At the r²SCAN+rVV10 level, PaS4I (P21/m) shows a formation energy from the elements of -1.03 eV atom⁻¹.
At the DFT (r2SCAN) level, the Fe$_{2}$P$_{2}$O$_{7}$(010) surface (C2/m) (4.0 Å thick film) shows a mean nearest-neighbour distance of 1.612 Å, a film thickness (nucleus to nucleus) of 2.526 Å and a min. internuclear distance of 1.522 Å.
According to HSE06+SOC, p-type carriers in GeO (Pbcm) has a maximum PF/τ at 300 K of 9.6 ×10¹⁰ W/(m K² s), a maximum PF/τ at 600 K of 23 ×10¹⁰ W/(m K² s) and a maximum PF/τ at 900 K of 39 ×10¹⁰ W/(m K² s).
According to DFT (r2SCAN), NbTi$_{2}$C$_{2}$ (R$\bar{3}$m) has a crystal density of 5.67 g cm⁻³, an energy above the convex hull of competing phases of 62 meV atom⁻¹, a cohesive energy (E$_{coh}$) of 6.98 eV atom⁻¹ and a Fermi-level density of states of 0.48 per eV per atom.
At the DFT (r2SCAN) level, W$_{2}$ScAgO$_{8}$ (P1) shows a per-atom electron population of the occupied O(2p) states of 4.8 and a VBM-referenced center of mass of the occupied O 2p partial DOS of -4.00 eV.
At the r²SCAN+rVV10 with HSE06 band edges level, the Se$_{\mathrm{S}}$ defect in ordered WSe$_{0.5}$S$_{1.5}$ (Pm) (lattice site 1a (0.5 0 0.76), growth environment most favourable for its incorporation) shows an E$_{form}$ (E$_{F}$ at midgap) of 0.03 eV.
At the hybrid DFT (HSE06) level, the I$_{\mathrm{Te}}$ defect in LaKTe$_{2}$ (R$\bar{3}$m) shows a (+/0) CTL above the VBM of 2.14 eV and a (+/0) CTL below the CBM of 0.06 eV.
According to r²SCAN+rVV10, CaO$_{2}$ (Pa$\bar{3}$) has a crystal density of 3.05 g cm⁻³, an energy above the convex hull of competing phases of 76 meV atom⁻¹ and a cohesive energy (E$_{coh}$) of 4.79 eV atom⁻¹. As measured, CaO2 (I4/mmm) has a density of 3.23 g/cm³.
According to HSE06+D3(BJ), 3R-TaS$_{2}$ ((0001)-plane biaxial strain: -2%) has a frequency of the lowest Γ-point optical mode (negative values denote imaginary frequencies) of 255.7 cm^-1.
At the r²SCAN+SOC level, GaBa (Cmcm) shows a density of states within about 0.2 eV of the Fermi energy of 1.081 states/eV per atom and an average Fermi velocity of 2.953 10⁵ m/s.
At the r²SCAN+rVV10 level, hcp Sc (P63/mmc) (no spin) shows a crystal density of 3.03 g cm⁻³, a cohesive energy (E$_{coh}$) of 4.18 eV atom⁻¹ and a Fermi-level density of states of 2.025 per eV per atom. Experiment gives Sc (P63/mmc) a cohesive energy of 93 kcal/mol (0 K, sublimation energy). Experiment gives Sc (hcp, P63/mmc) a density of 2.992 g/cm³ (293 K, X-ray).
According to DFT-PBEsol, FeTi2Te4 (C2/m) has a volume per atom of 21.1 Å3/atom.
According to DFT (r2SCAN), ScHfZn4 (Pmmm) has a bare conduction-electron plasma energy E$_{p}$ of 4.76 eV, a minimum unscreened ħω_p over polarizations of 3.98 eV, a position of the lowest plasmon resonance of 14.89 eV, a plasmonic FOM (−Re ε/Im ε) at 633 nm of 0.36, a fraction of incident sunlight absorbed by an opaque specimen of 43 % and a T$_{lum}$ (film thickness 10 nm) of 38 %.
According to r²SCAN+U, Li2ScPuO6 (R3) has a formation energy from the elements of -2.69 eV atom⁻¹.
According to DFT (r2SCAN), Cu3O4 (P-1) has a volume per atom of 11.4 Å3/atom.
According to HSE06+SOC, mobile electrons in AsPO$_{5}$ (P2$_{1}$2$_{1}$2$_{1}$) has a Seebeck coefficient S at T = 300 K and doping concentration 1e+18 cm⁻³ of -404 μV/K, a Seebeck coefficient S at T = 300 K and doping concentration 1e+19 cm⁻³ of -214 μV/K and a Seebeck coefficient S at T = 300 K and doping concentration 1e+20 cm⁻³ of -68 μV/K.